Calculated properties

HSE06 predicts that N on As's site next to O on As's site in zinc-blende GaAs (F-43m) has a binding energy (positive means attraction) for EF at the VBM of 0.23 eV, a binding energy (positive means attraction) for EF at midgap of 0.23 eV and a binding energy (positive means attraction) for neutral pair from neutral constituents of 0.36 eV. r2SCAN with HSE06 band edges predicts that Cu on Hg's site in CuHg2GaS4 (I-4) (site 2b at 0 0 0.5) has an unpaired-spin count for q = 0 of 1 and an unpaired-spin count for q = -1 of 0.00. r2SCAN predicts that CaMg₆Zn₂ (P4/mmm) has a zinc 3d occupation number per atom of 10 and a barycentre of the filled part of the Zn 3d band referenced to the Fermi energy of -7.40 eV. HSE06 gives Cu2FeIrO4 (P-3m1) a calculated minimum vertical gap between the valence and conduction bands of 1.58 eV and a calculated band-gap energy (incl. SOC) of 1.43 eV.